Computed values

At the SevenNet-l3i5 (machine-learned potential) level, orthorhombic TiSi<sub>3</sub>O<sub>8</sub> (No. 42) shows a unit-cell volume (48 atoms) of 943.2 Å³ and a volume per atom of 19.65 Å³. According to DFT (PBEsol), cubic Ba<sub>4</sub>Ni (No. 221) has a volume of the conventional unit cell (5 atoms) of 232.5 Å³. According to DFT (r2SCAN), monoclinic SbGaO<sub>3</sub> (No. 8) has a cell volume V (10 atoms) of 130.9 Å³. According to DFT (r2SCAN), rhombohedral AuLaO<sub>2</sub> (No. 166) has a cell volume (hexagonal axes) of 232.3 Å³ and a number of formula units Z of 3. At the DFT (PBEsol) level, rhombohedral HfTiO<sub>4</sub> (No. 166) shows a unit cell volume (hexagonal axes, 18 atoms) of 176.7 Å³. According to rSCAN, Heusler MnRh<sub>2</sub>Sn has a cell volume V of 246.3 Å³ and a number of atoms in the cell of 16. At the LAK level, rhombohedral K<sub>3</sub>Li<sub>3</sub>P<sub>2</sub> (No. 166) shows a unit cell volume (hexagonal axes, 24 atoms) of 628.8 Å³. According to vdW-DF-C09, tetragonal Cu<sub>2</sub>ZnSnSe<sub>4</sub> (No. 121) has a unit cell volume of 378.8 Å³ and a number of atoms in the cell of 16. At the GFN1-xTB (tight binding) level, tetragonal Ga<sub>5</sub>PAs<sub>4</sub> (No. 119) shows a cell volume (20 atoms) of 473.9 Å³. According to WC, tetragonal RuAl<sub>2</sub> (No. 123) has a unit cell volume of 49.97 Å³, a number of atoms in the cell of 3 and a volume per atom of 16.66 Å³. According to DFT (LDA), zinc-blende SiSn has a unit cell volume of 214.0 Å³, a number of formula units Z of 4 and a volume per atom of 26.75 Å³. According to DFT (PBEsol), tetragonal MnCoPd<sub>3</sub>Ni<sub>3</sub> (No. 115) has a unit cell volume of 99.16 Å³, a number of atoms in the cell of 8 and a volume per atom of 12.39 Å³. At the r2SCAN+D4 level, WTe2SO12 (P-1) shows a cell volume V of 392.3 Å³ and a number of formula units Z of 2. According to revTPSS, rhombohedral perovskite CsGeCl<sub>3</sub> has a volume of the unit cell (hexagonal axes) of 498.2 Å³ and a number of formula units Z of 3. At the hybrid DFT (HSE06) level, cubic SrTiO3 (Pm-3m) shows a unit cell volume (Z = 1) of 59.05 Å³. At the DFT (r2SCAN) level, Ti2V3Ru (R-3m) shows a unit-cell volume (hexagonal axes, Z = 3) of 265.7 Å³ and a volume per atom of 14.76 Å³.